{"compound": "CdHgSb4S8", "space_group": "No. 12", "method": "HSE06+D3(BJ)", "volume of the conventional unit cell [Å³]": 651.7, "number of formula units Z": 2}
{"compound": "Sr5C2Te", "space_group": "Cm", "method": "r²SCAN", "volume of the conventional unit cell [Å³]": 5531, "number of formula units Z": 18}
{"compound": "FeIrS4", "space_group": "No. 14", "method": "r²SCAN", "volume of the conventional unit cell (12 atoms) [Å³]": 171.1, "volume per atom [Å³]": 14.26}
{"compound": "Li2Ga2TeSe3", "space_group": "No. 5", "method": "r²SCAN", "volume of the conventional unit cell [Å³]": 398.2, "number of atoms in the cell": 16}